{"compound": "KTiO2", "space_group": "R-3m, no. 166", "method": "r2SCAN+rVV10", "width of the hyperbolic energy window [eV]": 0.45, "chroma C*": 14, "CIELAB lightness": 30, "a*": 4, "b*": -13, "solar absorptance α_s (flat surface) [%]": 68}